[r2SCAN] triclinic Na₂Mg(SeO₄)₂·2H₂O (No. 2): CV at 50 K = 57 J/(mol K), CV at 100 K = 141 J/(mol K), CV at 200 K = 243 J/(mol K), CV at 298 K = 304 J/(mol K), CV at 600 K = 388 J/(mol K), CV at 1000 K = 424 J/(mol K)